Computed values

cubic HgCr2S4 [#227] / PBE+U / unit cell volume (56 atoms) 1128 Å³ / volume per atom 20.14 Å³
cubic Li2CuPb [#216] / PET-OMat-S (machine-learned potential) / unit-cell volume (16 atoms) 268.7 Å³
gray Se / r2SCAN+rVV10 / volume of the unit cell (3 atoms) 80.55 Å³
cubic perovskite CsCaF3 [Pm-3m] / r2SCAN meta-GGA / volume of the unit cell 92.70 Å³ / number of formula units Z 1
cubic Cs2CeCl6 [#225] / DFT (PBEsol) / cell volume V 1178 Å³ / number of formula units Z 4 / volume per atom 32.72 Å³
tetragonal LiTlO2 [#141] / SCAN / conventional cell volume (16 atoms) 189.4 Å³
Zn2SeO [P-4m2] / HSE06 hybrid DFT / cell volume V (8 atoms) 133.1 Å³ / volume per atom 16.63 Å³
rhombohedral InBi [#166] / MACE-MPA-0 (machine-learned potential) / cell volume (hexagonal axes) 182.5 Å³ / number of atoms in the cell 6
tetragonal Sr5Ni2Sb [#140] / r2SCAN meta-GGA / volume of the conventional unit cell 1035 Å³ / number of atoms in the cell 32
tetragonal ordered Hg0.5Zn0.5SnSe2 [#129] / rVV10 / conventional cell volume (16 atoms) 451.6 Å³
orthorhombic InGaAlP3 [#44] / MACE-MPA-0 (machine-learned potential) / volume of the unit cell 271.8 Å³ / number of atoms in the cell 12
orthorhombic HfNb5 [#65] / DFT (PBEsol) / conventional cell volume 216.9 Å³ / number of formula units Z 2